Calculated properties

Q: What does r²SCAN give for Zn15Pt2Sr2 [No. 166] (remark: metallic, and in good metals electrons carry most of the heat)?
A: The B/G is 2.11, the compressional wave velocity is 4.01 km/s, the transverse elastic wave velocity vt is 2.16 km/s, the mean sound speed is 2.42 km/s, the θ_Debye is 283 K and the κL,min is 0.72 W/m-K.

Q: What does r²SCAN give for Zn3HgRb2F12 [No. 11]?
A: The mean atomic volume is 15 Å³ per atom.

Task: estimate the r²SCAN+rVV10 result for MnZrTe4 [P2/m].
Answer: mean atomic volume 29 Å³ per atom

Task: estimate the r²SCAN result for LaPdPtSb2 [P4/nmm].
Answer: magnitude of the Pd quadrupole coupling constant 25.7 MHz and highest ν_NQR(Pd) 7.70 MHz

Task: estimate the r²SCAN + SOC result for GaZnRuCo [No. 119].
Answer: Co orbital moment for magnetization along the c axis 0.063 μ_B, Ru orbital moment for magnetization along the c axis 0.000 μ_B, Co orbital moment for magnetization along the a axis 0.067 μ_B and Ru orbital moment for magnetization along the a axis -0.010 μ_B

Q: What does r²SCAN give for Be3SiAs2Te2 [No. 115]?
A: The calculated band-gap energy is 0.9 eV.

Task: estimate the HSE result for IrRu2Hf3 [No. 123] (remark: doubtful: it includes the strain energy of another functional's geometry).
Answer: formation enthalpy -1.0 eV per atom

Task: estimate the r²SCAN with HSE06 band edges result for the interface between ScSi and Si(111), with segregated Ba (remark: this method failed its lab check).
Answer: Schottky barrier height for electrons 0.53 eV and Schottky barrier height for holes 0.59 eV